r2SCAN+rVV10 with HSE06 band edges predicts that a Mo₀.₇₅W₀.₂₅Se₂/MoSTe van der Waals heterostructure has a conduction band discontinuity ΔE_c (positive if higher in Mo₀.₇₅W₀.₂₅Se₂) of -0.404 eV.
r2SCAN+rVV10 with HSE06 band edges gives a HfS₃/ZrSe₃ van der Waals heterostructure a conduction band discontinuity ΔE_c (positive if higher in HfS₃) of -0.0469 eV.